DFT results

Compound & Space group & Functional & Result \\
\hline
Cs$_2$NbSbO$_6$ & Fm$\bar{3}$m & LDA & unit-cell volume (Z = 4) 533.6 Å³ \\
Ti$_2$V intermetallic & P6$_3$/mmc & PBEsol & unit-cell volume 92.10 Å³; number of atoms in the cell 6 \\
Ni$_2$PtAl$_5$ intermetallic & Imm2 & EAM (force field) & unit-cell volume (Z = 2) 234.5 Å³ \\
hexagonal perovskite Ba$_5$Ta$_4$O$_{15}$ & - & HSE06 & unit-cell volume 344.4 Å³; number of formula units Z 1 \\
strontium palladium rhodium oxide Sr$_2$PdRhO$_6$ & C2/m & r²SCAN & unit-cell volume (Z = 2) 268.8 Å³ \\
InGaAl8N10 & P4/m & r²SCAN & unit-cell volume 176.9 Å³; number of formula units Z 1 \\
CoNiCu intermetallic & P3m1 & MACE-MPA-0 (machine-learned potential) & unit-cell volume 33.77 Å³; number of formula units Z 1 \\
tantalum vanadium sulfide TaVS$_5$ & Pm & LDA & unit-cell volume 135.5 Å³; number of atoms in the cell 7; volume per atom 19.36 Å³ \\
TlPdPuSe3 & Cmcm & r²SCAN+rVV10 & unit-cell volume (24 atoms) 596.6 Å³ \\
manganese aluminum boride MnAl$_2$B$_6$ & R$\bar{3}$m & PBE & unit-cell volume (hexagonal axes, Z = 3) 218.6 Å³ \\
cubic GeTe & - & r²SCAN & unit-cell volume (Z = 4) 213.0 Å³ \\
ordered Ba$_{0.5}$Ca$_{0.5}$SnO$_3$ & Fm$\bar{3}$m & MACE-MPA-0 (machine-learned potential) & unit-cell volume 562.9 Å³; number of atoms in the cell 40; volume per atom 14.07 Å³ \\
lanthanum rhenium oxide La$_2$ReO$_5$ & I4/m & r²SCAN & unit-cell volume (32 atoms) 482.6 Å³ \\
YScGaN3 & P3m1 & PBEsol & unit-cell volume (6 atoms) 69.49 Å³ \\
Ba$_2$Al$_2$P$_2$N & I4/mmm & r²SCAN-L & unit-cell volume 343.0 Å³; number of formula units Z 2; volume per atom 24.50 Å³ \\
Ba$_2$ZnO$_2$Br$_2$ & I4/mmm & r²SCAN & unit-cell volume (14 atoms) 310.8 Å³ \\
sodium palladium chromium oxide Na$_2$PdCr$_2$O$_8$ & P$\bar{1}$ & r²SCAN & unit-cell volume 177.5 Å³; number of formula units Z 1; volume per atom 13.65 Å³ \\
lutetium scandium sulfide LuSc$_2$S$_4$ & C2/m & SevenNet-l3i5 (machine-learned potential) & unit-cell volume 298.4 Å³; number of formula units Z 2; volume per atom 21.31 Å³ \\
lanthanum bismuth oxide La$_6$Bi$_8$O$_{21}$ & C2/m & HSE06 & unit-cell volume 2635 Å³; number of atoms in the cell 140 \\
zirconium cobalt nickel germanide Zr$_2$CoNi$_3$Ge$_3$ & Amm2 & r²SCAN & unit-cell volume 254.8 Å³; number of atoms in the cell 18; volume per atom 14.16 Å³ \\
AgGe2AsSe6 & C2/c & r²SCAN+rVV10 & unit-cell volume 1004 Å³; number of formula units Z 4 \\
mercury sulfide HgS & P6$_3$mc & Stillinger-Weber (force field) & unit-cell volume 301.5 Å³; number of atoms in the cell 12 \\
Ba2YCu3O7 & Pmmm & r²SCAN & unit-cell volume 172.0 Å³; number of formula units Z 1; volume per atom 13.23 Å³ \\
vanadium titanium oxide V$_2$TiO$_5$ & Cmcm & r²SCAN & unit-cell volume 363.1 Å³; number of atoms in the cell 32 \\